Computed values

Q: What does r²SCAN+rVV10 give for Be9Sb2SiTe8 (space group Pmm2)?
A: The lattice thermal conductivity along the a axis at 300 K from the Boltzmann transport equation with r2SCAN is 43.71 W/(m·K), the phonon thermal conductivity along b at 300 K from r²SCAN Boltzmann transport calculations is 42.77 W/(m·K), the c-axis phonon thermal conductivity κ_ph at T = 300 K (Boltzmann transport equation, r²SCAN meta-GGA) is 16.52 W/(m·K), the r2SCAN BTE mean free path Λ_50 at 50% thermal conductivity accumulation at 300 K is 120.1 nm, the average LTC at 300 K excluding isotope scattering, from r2SCAN Boltzmann transport calculations is 46.67 W/(m·K) and the relative weight of four-phonon processes in the scattering of heat-conducting phonons at 300 K (r2SCAN Boltzmann transport) is 8.0 %.

Task: estimate the hybrid DFT (HSE06) result for a vacancy on the O site in Al3NO3 glass (remark: this method missed its lab check in oxides; a learned potential made the glass; only 2 of 6 sites gave a value).
Answer: σ of the vertical level E − E_V over sites, q = -1 → -2 0.00 eV

Task: estimate the r²SCAN+rVV10 result for TaNbS4 (space group Pm).
Answer: average net Bader charge per Ta atom 1.89 e, average net Bader charge per Nb atom 1.71 e and average net Bader charge per S atom -0.90 e

Q: What does HISS give for a CdHg4SeTe4(010) slab (space group Imm2) (6.8 Å thick layer)?
A: The surface EA is 4.15 eV.